{"formula": "In3GaN4", "sg": "Cm", "case": "Ga–In antisite pair, charge: 0", "xc": "DFT-r2SCAN", "total energy change on exchanging the positions of two nearby atoms [eV]": -0.43}
{"formula": "BaBi2Mo4O16", "sg": "C2/c", "case": "Ba and Bi on each other's sites, charge: 0", "xc": "DFT-r2SCAN", "total energy change on exchanging the positions of two nearby atoms [eV]": 1.26}
{"formula": "Pb3SnTe4", "sg": "P4/mmm", "case": "Pb–Sn antisite pair, charge: 0", "xc": "r2SCAN+rVV10", "total energy change on exchanging the positions of two nearby atoms [eV]": -0.02}
{"formula": "monticellite (calcium magnesium orthosilicate)", "sg": "Pnma", "case": "Ca–Mg antisite pair, charge: 0", "xc": "DFT-r2SCAN", "total energy change on exchanging the positions of two nearby atoms [eV]": 0.96}
{"formula": "YTe3 (yttrium tritelluride)", "sg": "Cmcm", "case": "Te–Y antisite pair, charge: 0", "xc": "r2SCAN+rVV10", "total energy change on exchanging the positions of two nearby atoms [eV]": 1.85}
{"formula": "MgCd4S5", "sg": "I-4", "case": "Cd and Mg on each other's sites, charge: 0", "xc": "r2SCAN+rVV10", "total energy change on exchanging the positions of two nearby atoms [eV]": 0.02}
{"formula": "Zr5MnSb3", "sg": "P-62m", "case": "Mn–Sb antisite pair, charge: 0", "xc": "DFT-r2SCAN", "total energy change on exchanging the positions of two nearby atoms [eV]": 0.23}
{"formula": "CoTi4S8", "sg": "C2/m", "case": "Co–Ti antisite pair, charge: 0", "xc": "DFT-r2SCAN", "total energy change on exchanging the positions of two nearby atoms [eV]": 1.05}
{"formula": "TeSeO4", "sg": "Cc", "case": "O–Se antisite pair, charge: 0", "xc": "DFT-r2SCAN", "remark": "ends as another defect, in which an exchanged atom lies far from the site that it was given", "total energy change on exchanging the positions of two nearby atoms [eV]": 3.69}
{"formula": "Pt2Si3", "sg": "P6_3/mmc", "case": "Pt–Si antisite pair, charge: 0", "xc": "DFT-r2SCAN", "total energy change on exchanging the positions of two nearby atoms [eV]": 1.59}